{"compound": "KYS2", "space_group": "R-3m", "method": "MACE-MPA-0 (machine-learned potential)", "cell volume V (hexagonal axes) [Å³]": 315.7, "number of formula units Z": 3}